DFT results

KRuInH6 in P312 / r2SCAN shifted to the HSE06 gap / direct-transition absorption onset at α = 1 × 10⁴ cm⁻¹: 3.34 eV / calculated absorption onset relative to the band gap: 0.02 eV / direct-transition absorption onset at α = 10 × 10⁴ cm⁻¹: 4.13 eV / coefficient of direct absorption for 589 nm light: 0.00 per μm / ideal solar conversion efficiency of a 0.5 micron thick PV cell without phonon-assisted absorption: 2.0 %
CsAg2GaF6 in R-3 / r2SCAN shifted to the HSE06 gap / direct-transition absorption onset at α = 1 × 10⁴ cm⁻¹: 4.85 eV / calculated absorption onset relative to the band gap: 0.55 eV / direct-transition absorption onset at α = 10 × 10⁴ cm⁻¹: 7.34 eV / coefficient of direct absorption for 589 nm light: 0.00 per μm / ideal solar conversion efficiency of a 0.5 micron thick PV cell without phonon-assisted absorption: 0.0 %
Ag2TaNbO6 in P2_12_12 / r2SCAN shifted to the HSE06 gap / direct-transition absorption onset at α = 1 × 10⁴ cm⁻¹: 3.27 eV / calculated absorption onset relative to the band gap: 0.08 eV / direct-transition absorption onset at α = 10 × 10⁴ cm⁻¹: 3.77 eV / coefficient of direct absorption for 589 nm light: 0.00 per μm / ideal solar conversion efficiency of a 0.5 micron thick PV cell without phonon-assisted absorption: 2.3 %
AuSbF6 in P-1 / r2SCAN shifted to the HSE06 gap / direct-transition absorption onset at α = 1 × 10⁴ cm⁻¹: 3.22 eV / calculated absorption onset relative to the band gap: 0.25 eV / direct-transition absorption onset at α = 10 × 10⁴ cm⁻¹: 7.45 eV / coefficient of direct absorption for 589 nm light: 0.00 per μm / ideal solar conversion efficiency of a 0.5 micron thick PV cell without phonon-assisted absorption: 2.5 %
C7H6N2O8 in C2 / r2SCAN+rVV10 shifted to the HSE06 gap / direct-transition absorption onset at α = 1 × 10⁴ cm⁻¹: 3.47 eV / calculated absorption onset relative to the band gap: 0.17 eV / direct-transition absorption onset at α = 10 × 10⁴ cm⁻¹: 3.47 eV / coefficient of direct absorption for 589 nm light: 0.00 per μm / ideal solar conversion efficiency of a 0.5 micron thick PV cell without phonon-assisted absorption: 1.3 %
C5H10CuO6 in P2_1 / r2SCAN+rVV10 shifted to the HSE06 gap / direct-transition absorption onset at α = 1 × 10⁴ cm⁻¹: 4.88 eV / calculated absorption onset relative to the band gap: 0.79 eV / direct-transition absorption onset at α = 10 × 10⁴ cm⁻¹: 5.69 eV / coefficient of direct absorption for 589 nm light: 0.00 per μm / ideal solar conversion efficiency of a 0.5 micron thick PV cell without phonon-assisted absorption: 0.0 %
Li3Fe2RhO6 in C2/m / r2SCAN+U shifted to the HSE06 gap / direct-transition absorption onset at α = 1 × 10⁴ cm⁻¹: 3.04 eV / calculated absorption onset relative to the band gap: 0.09 eV / direct-transition absorption onset at α = 10 × 10⁴ cm⁻¹: 3.07 eV / coefficient of direct absorption for 589 nm light: 0.00 per μm / ideal solar conversion efficiency of a 0.5 micron thick PV cell without phonon-assisted absorption: 4.0 %
HgMn5Cl12 in C2/m / r2SCAN+U+rVV10 shifted to the HSE06 gap / direct-transition absorption onset at α = 1 × 10⁴ cm⁻¹: 4.07 eV / calculated absorption onset relative to the band gap: 0.35 eV / direct-transition absorption onset at α = 10 × 10⁴ cm⁻¹: 5.29 eV / coefficient of direct absorption for 589 nm light: 0.00 per μm / ideal solar conversion efficiency of a 0.5 micron thick PV cell without phonon-assisted absorption: 0.1 %
RbKBr2 in P4/mmm / r2SCAN+rVV10 shifted to the HSE06 gap / direct-transition absorption onset at α = 1 × 10⁴ cm⁻¹: 5.57 eV / calculated absorption onset relative to the band gap: 0.01 eV / direct-transition absorption onset at α = 10 × 10⁴ cm⁻¹: 6.34 eV / coefficient of direct absorption for 589 nm light: 0.00 per μm / ideal solar conversion efficiency of a 0.5 micron thick PV cell without phonon-assisted absorption: 0.0 %
PbMnIn2I6 in R3 / r2SCAN+U+rVV10 shifted to the HSE06 gap / direct-transition absorption onset at α = 1 × 10⁴ cm⁻¹: 2.82 eV / calculated absorption onset relative to the band gap: 0.13 eV / direct-transition absorption onset at α = 10 × 10⁴ cm⁻¹: 3.28 eV / coefficient of direct absorption for 589 nm light: 0.00 per μm / ideal solar conversion efficiency of a 0.5 micron thick PV cell without phonon-assisted absorption: 6.4 %
Y4Ti3GeO14 in R-3m / r2SCAN shifted to the HSE06 gap / direct-transition absorption onset at α = 1 × 10⁴ cm⁻¹: 4.75 eV / calculated absorption onset relative to the band gap: 0.26 eV / direct-transition absorption onset at α = 10 × 10⁴ cm⁻¹: 4.84 eV / coefficient of direct absorption for 589 nm light: 0.00 per μm / ideal solar conversion efficiency of a 0.5 micron thick PV cell without phonon-assisted absorption: 0.0 %
Fe2ZrF8 in C2/m / r2SCAN+U shifted to the HSE06 gap / direct-transition absorption onset at α = 1 × 10⁴ cm⁻¹: 3.91 eV / calculated absorption onset relative to the band gap: 0.15 eV / direct-transition absorption onset at α = 10 × 10⁴ cm⁻¹: 6.43 eV / coefficient of direct absorption for 589 nm light: 0.00 per μm / ideal solar conversion efficiency of a 0.5 micron thick PV cell without phonon-assisted absorption: 0.1 %